Within r2SCAN meta-GGA, AuAgY₂ in P4/mmm, no. 123 (remark: metallic, and in good metals electrons carry most of the heat) is found to have a B/G of 2.56, a longitudinal acoustic velocity of 3.84 km/s, a speed of sound (transverse waves) of 1.95 km/s, a Debye velocity of 2.18 km/s, a ΘD of 227 K and a minimum lattice thermal conductivity of 0.53 W m⁻¹ K⁻¹.